First-principles data

At the PET-OMAD-S (machine-learned potential) level, the Hf-Ga compound Hf₂Ga (I4/mcm, #140) shows an E_form of -0.4 eV atom⁻¹.
According to PBE, rubidium aluminate (RbAlO₂) (I-42d, #122) has an E_form of -2.5 eV atom⁻¹.
At the r2SCAN level, α-calcium hydride shows an E_form of -0.7 eV atom⁻¹. As measured, CaH2 (Pnma) has a formation enthalpy of -45.1 kcal/mol, or -0.652 eV/atom (orthorhombic, C29 type).
According to PBEsol, the V-Ru-Ga compound V₅RuGa₂ (P-4m2, #115) has an E_form of -0.3 eV atom⁻¹.
At the r2SCAN level, Sr₂FeO₅B (Pnma, #62) shows an E_form of -2.7 eV atom⁻¹.
At the PBE level, potassium hexabromotitanate (K₂TiBr₆) (P2₁/c, #14) shows an E_form of -1.5 eV atom⁻¹. Experimentally, K2TiBr6 (phase not stated) has a formation enthalpy of -1493 kJ/mol, or -1.719 eV/atom.
According to PBEsol, the Ru-Al compound RuAl₂ (I4/mmm, #139) has an E_form of -0.7 eV atom⁻¹.
At the r2SCAN level, Na2AuAs (Cmcm) shows an E_form of -0.6 eV atom⁻¹.
According to r²SCAN+D4, HfSeS₂ (P2₁/m, #11) has an E_form of -1.3 eV atom⁻¹.
At the HSE06 level, indium monosulfide (InS) (P4₂/m, #84) shows an E_form of -0.6 eV atom⁻¹. Measurements on InS (Pnnm) find a formation enthalpy of -138.1 kJ/mol (298.15 K).
According to r²SCAN+U, manganese oxide (Mn₃O₈) (R-3m, #166) has an E_form of -1.1 eV atom⁻¹.
According to r2SCAN, the Mg-Co-Rh compound MgCo₃Rh₄ (Im-3m, #229) has an E_form of -0.1 eV atom⁻¹.
According to LDA, the Zr-Ta-Al compound ZrTaAl₂ (P4/mmm, #123) has an E_form of -0.3 eV atom⁻¹.
At the MACE-MPA-0+D3(BJ) (machine-learned potential) level, BiSb₃Te₆ (Pm, #6) shows an E_form of -0.2 eV atom⁻¹.
At the r2SCAN level, Rh₂YB₂C (I4/mmm, #139) shows an E_form of -0.7 eV atom⁻¹.
According to r2SCAN, the Li-Cu-Zn-Al compound LiCu₉Zn₇Al₂ (R3m, #160) has an E_form of -0.1 eV atom⁻¹.
According to r2SCAN, CrVF4 (C2/m) has an E_form of -2.9 eV atom⁻¹.
At the r2SCAN level, Zr2Tc (I4/mmm) shows an E_form of -0.3 eV atom⁻¹.
At the SevenNet-l3i5 (machine-learned potential) level, alpha-stannous oxide (P4/nmm, #129) (remark: doubtful: it includes the strain energy of another functional's geometry) shows an E_form of -1.3 eV atom⁻¹. Measurements on it find a formation enthalpy of -68.4 kcal/mol (single crystal, 298 K).
At the r2SCAN level, In₂Ba₃O₅Cl₂ (I4/mmm, #139) shows an E_form of -2.5 eV atom⁻¹.
According to MACE-MPA-0 (machine-learned potential), tantalum niobium nitride (Ta₂NbN₃) (P-6, #174) has an E_form of -1.0 eV atom⁻¹.
According to r2SCAN, the Pt-Cd compound PtCd₃ (I4/mmm, #139) has an E_form of -0.3 eV atom⁻¹.
According to PBEsol, the Mo-Co-Ni compound MoCoNi₂ (I4/mmm, #139) has an E_form of -0.1 eV atom⁻¹.
According to r2SCAN, rubidium thallium telluride (RbTlTe₂) (I4/mcm, #140) has an E_form of -0.7 eV atom⁻¹.